Task: estimate the DD-RSH-CAM, as a correction to r2SCAN result for the (010) surface of Zn3TeS2 (space group Cc).
Answer: surface electron affinity by DD-RSH-CAM 3.43 eV and surface ionisation energy by DD-RSH-CAM at the most stable face 6.44 eV